Computed values

Crystal & Symmetry & Method & Result \\
\hline
La3AsTe2 & #164 & r2SCAN+rVV10 & cell volume 193.3 Å³; number of formula units Z 1 \\
AgAsO3 & #15 & r²SCAN & cell volume (Z = 8) 572.0 Å³ \\
Ti2Co5GaB2 & #127 & r²SCAN & cell volume (Z = 2) 208.8 Å³ \\
Y2TiAlN4 & P-42m & PET-MAD-S 1.6 (machine-learned potential) & cell volume (8 atoms) 115.0 Å³; volume per atom 14.38 Å³ \\
Mg2Cd3S4Se & #160 & MACE-MPA-0 (machine-learned potential) & cell volume (hexagonal axes) 774.5 Å³; number of atoms in the cell 30 \\
GeSc2Te4 & #166 & r2SCAN+D3(BJ) & cell volume (hexagonal axes, Z = 3) 648.5 Å³; volume per atom 30.88 Å³ \\
Ca4PBiCl2 & #10 & SevenNet-0+D3(BJ) (machine-learned potential) & cell volume (8 atoms) 218.3 Å³ \\
AlSBr & #198 & r²SCAN & cell volume (Z = 16) 1343 Å³ \\